DFT results

La4P3Sb [Pmmm, #47]
functional: HSE
computed fundamental gap including spin–orbit effects: 0.00 eV

FeIrSb6 [C2/m, #12]
functional: r²SCAN+rVV10
computed fundamental gap including spin–orbit effects: 0.00 eV

Ba3Pt3Sn [Cmcm, #63]
functional: r²SCAN
computed fundamental gap including spin–orbit effects: 0.00 eV

Bi3Sb2 [Cm, #8]
functional: HSE
computed fundamental gap including spin–orbit effects: 0.00 eV